Calculated properties

Q: What does DFT-PBEsol give for BaMgHgSb2 in Pnma (temperature: 300)?
A: The lattice thermal conductivity κl parallel to c at room temperature from Boltzmann transport calculations with the PBEsol functional is 0.37 W m-1 K-1.

Q: What does DFT-PBEsol give for CdGa4As4S in R3m (temperature: 300, grain: 20)?
A: The lattice thermal conductivity κl parallel to c at room temperature from Boltzmann transport calculations with the PBEsol functional is 9.95 W m-1 K-1.